Calculated properties

1. PdNi2Cr (P4/mmm): r²SCAN lightness (L*) 86, CIE 1976 a* coordinate -1, b* (CIELAB color) 3, C*_ab 3
2. GaRh4Sr2As3 (P-4m2): r²SCAN lightness (L*) 78, CIE 1976 a* coordinate -1, b* (CIELAB color) 6, C*_ab 7
3. PbTlCaNa (F-43m): r²SCAN lightness (L*) 94, CIE 1976 a* coordinate -2, b* (CIELAB color) 9, C*_ab 9
4. Ga2Pt2CoMnTi2 (P-4m2): r²SCAN lightness (L*) 76, CIE 1976 a* coordinate -3, b* (CIELAB color) 0.00, C*_ab 3
5. CuPt6Pd5 (Immm): r²SCAN lightness (L*) 89, CIE 1976 a* coordinate 0.00, b* (CIELAB color) 4, C*_ab 4
6. Co3La (R-3m): r²SCAN lightness (L*) 80, CIE 1976 a* coordinate -2, b* (CIELAB color) -1, C*_ab 2
7. PtNiBa2N (P4/mmm): r²SCAN lightness (L*) 71, CIE 1976 a* coordinate 0.00, b* (CIELAB color) 1, C*_ab 1
8. Mn3Co (I4/mmm): r²SCAN lightness (L*) 79
9. InCa2 (Pnma): r²SCAN lightness (L*) 81, CIE 1976 a* coordinate -3, b* (CIELAB color) 2, C*_ab 4
10. InRh2SrGe (P4/nmm): r²SCAN lightness (L*) 79, CIE 1976 a* coordinate 5, b* (CIELAB color) 3, C*_ab 6
11. HfRu5Ga4 (P4/mmm): r²SCAN lightness (L*) 71, CIE 1976 a* coordinate -4, b* (CIELAB color) -2, C*_ab 4
12. Sr2Pt7 (R-3m): r²SCAN lightness (L*) 83, CIE 1976 a* coordinate 0.00, b* (CIELAB color) 4, C*_ab 4
13. Pd5AuSb (P4/mmm): r²SCAN lightness (L*) 80, CIE 1976 a* coordinate 4, b* (CIELAB color) 1, C*_ab 4
14. Zn2PdSr2 (C2/m): r²SCAN lightness (L*) 82, CIE 1976 a* coordinate -3, b* (CIELAB color) 3, C*_ab 4
15. Au3RuNb12 (Pmmm): r²SCAN lightness (L*) 85, CIE 1976 a* coordinate 0.00, b* (CIELAB color) 0.00, C*_ab 0.00
16. GaNi3Ca4 (Pmm2): r²SCAN lightness (L*) 78, CIE 1976 a* coordinate 0.00, b* (CIELAB color) 1, C*_ab 1
17. SrGa2 (P6/mmm): r²SCAN lightness (L*) 72, CIE 1976 a* coordinate 13, b* (CIELAB color) 11, C*_ab 17
18. Pt2Rh4Y2B (I4/mmm): r²SCAN lightness (L*) 79, CIE 1976 a* coordinate -4, b* (CIELAB color) 0.00, C*_ab 4
19. Ir4La2GeAs3 (P-4m2): r²SCAN lightness (L*) 71, CIE 1976 a* coordinate 3, b* (CIELAB color) 0.00, C*_ab 3
20. InPt2Ca3 (Immm): r²SCAN lightness (L*) 74, CIE 1976 a* coordinate -1, b* (CIELAB color) 1, C*_ab 1
21. CeRuAsO (P4/nmm): r²SCAN lightness (L*) 69, CIE 1976 a* coordinate 3, b* (CIELAB color) 7, C*_ab 8
22. Cu3As (Pm-3m): r²SCAN lightness (L*) 72, CIE 1976 a* coordinate 8, b* (CIELAB color) -6, C*_ab 10
23. Co2Ta3Zr (Fmm2): r²SCAN lightness (L*) 81, CIE 1976 a* coordinate 2, b* (CIELAB color) 2, C*_ab 3
24. Pd2BaLiGe2 (P-3m1): r²SCAN lightness (L*) 81, CIE 1976 a* coordinate -10, b* (CIELAB color) 14, C*_ab 17
25. ScZrP (P-62m): r²SCAN lightness (L*) 81, CIE 1976 a* coordinate -5, b* (CIELAB color) 19, C*_ab 19
26. RuCa3 (Pnma): r²SCAN lightness (L*) 79, CIE 1976 a* coordinate 1, b* (CIELAB color) 0.00, C*_ab 1
27. Zn3Rh2Y2 (C2/m): r²SCAN lightness (L*) 78, CIE 1976 a* coordinate 1, b* (CIELAB color) 3, C*_ab 4
28. AgY2La (P4/mmm): r²SCAN lightness (L*) 80, CIE 1976 a* coordinate 2, b* (CIELAB color) 0.00, C*_ab 2
29. Ta5Ru (C2/m): r²SCAN lightness (L*) 81, CIE 1976 a* coordinate 0.00, b* (CIELAB color) 1, C*_ab 1
30. LaAgPb (P63mc): r²SCAN lightness (L*) 79, CIE 1976 a* coordinate 2, b* (CIELAB color) 0.00, C*_ab 2
31. Ta2Rh5Ge (Pbam): r²SCAN lightness (L*) 78, CIE 1976 a* coordinate -1, b* (CIELAB color) 0.00, C*_ab 1
32. Y8Si11 (Imm2): r²SCAN lightness (L*) 78, CIE 1976 a* coordinate 0.00, b* (CIELAB color) 8, C*_ab 8